First-principles data

crystal & space group & case & method & remark & result \\
\hline
Sn$_2$Ge$_9$Si & P3m1 & substitutional In on the Ge site (site 7 of 9), site fraction 1/36 & optB88-vdW & doubtful & cell spin magnetic moment 0.248 Bohr magnetons; maximum site-projected spin moment 0.016 Bohr magnetons \\
orthorhombic copper germanate & - & substitutional Co on the Ge site, site fraction 1/6 & N12 & not the ground state & cell spin magnetic moment 2.999 Bohr magnetons; maximum site-projected spin moment 2.475 Bohr magnetons \\
TlCoF$_6$ & R$\bar{3}$ & substitutional Sc on the Co site, site fraction 1/4 & r²SCAN & - & cell spin magnetic moment 12 Bohr magnetons; maximum site-projected spin moment 3.191 Bohr magnetons \\
K$_4$OBr$_2$ & I4/mmm & substitutional Se on the Br site, site fraction 1/10 & TASK & - & cell spin magnetic moment 1 Bohr magnetons; maximum site-projected spin moment 0.179 Bohr magnetons \\
elpasolite Cs2NaBiF6 & Fm-3m & H_i^{×}, 30 atoms per supercell & LDA & - & cell spin magnetic moment 1 Bohr magnetons; maximum site-projected spin moment 0.602 Bohr magnetons \\
LiNbO$_2$ (lithium niobite) & P6$_3$/mmc & substitutional Co on the Nb site, with 5.56% cobalt & r²SCAN+rVV10 & - & cell spin magnetic moment 4 Bohr magnetons; maximum site-projected spin moment 2.485 Bohr magnetons \\
Hf3ZrS6Se2 & P3m1 & neutral S vacancy (site 3 of 6), 48-atom cell & rVV10 & doubtful: the moment doesn't fit the electron count, so bands are partly filled on this k-mesh & cell spin magnetic moment 1.605 Bohr magnetons; maximum site-projected spin moment 0.167 Bohr magnetons \\
stishovite (silica) & - & substitutional Ir on the Si site, site fraction 1/16 & r²SCAN+D3(BJ) & - & cell spin magnetic moment 1 Bohr magnetons; maximum site-projected spin moment 0.515 Bohr magnetons \\
Cs$_3$Li$_3$As$_2$ & R$\bar{3}$m & neutral Cs vacancy defect (18-fold site), 32-site supercell & DSH & - & cell spin magnetic moment 1 Bohr magnetons \\
scheelite-type calcium molybdate & - & substitutional K on the Ca site, site fraction 1/4 & GGA-PBEsol & - & cell spin magnetic moment 0.993 Bohr magnetons; maximum site-projected spin moment 0.087 Bohr magnetons \\
AgRhF$_4$ & P2$_1$/c & neutral Ag-on-Rh antisite, 24-site supercell & GGA-PBEsol & doubtful: the moment doesn't fit the electron count, so bands are partly filled on this k-mesh & cell spin magnetic moment 0.750 Bohr magnetons; maximum site-projected spin moment 0.124 Bohr magnetons \\
Mg$_2$CuAs$_2$O$_8$ & P$\bar{1}$ & neutral Cu-on-As antisite, 26-site supercell & PBEsol+U+D3(BJ) & doubtful & cell spin magnetic moment 2 Bohr magnetons; maximum site-projected spin moment 0.890 Bohr magnetons \\
chalcopyrite silver gallium sulfide & - & substitutional Pt on the Ga site, site fraction 1/8 & GGA-PBEsol & doubtful: the moment doesn't fit the electron count, so bands are partly filled on this k-mesh & cell spin magnetic moment 1.214 Bohr magnetons; maximum site-projected spin moment 0.401 Bohr magnetons \\
Li$_2$CaHfF$_8$ & I$\bar{4}$ & substitutional Pb on the Li site (site 2 of 2), site fraction 1/4 & r²SCAN & doubtful: the cell isn't fully relaxed & cell spin magnetic moment 1 Bohr magnetons; maximum site-projected spin moment 0.193 Bohr magnetons \\
BGe$_5$N$_8$ & P1 & two widely spaced dopants & OFR2 & doubtful: the moment doesn't fit the electron count, so bands are partly filled on this k-mesh & cell spin magnetic moment 1.5 Bohr magnetons; maximum site-projected spin moment 0.426 Bohr magnetons \\
Al$_7$P$_2$As$_3$Sb$_2$ & R3m & substitutional C on the P site (site 2 of 2), site fraction 1/8 & r²SCAN & doubtful: the moment doesn't fit the electron count, so bands are partly filled on this k-mesh & cell spin magnetic moment 0.556 Bohr magnetons; maximum site-projected spin moment 0.051 Bohr magnetons \\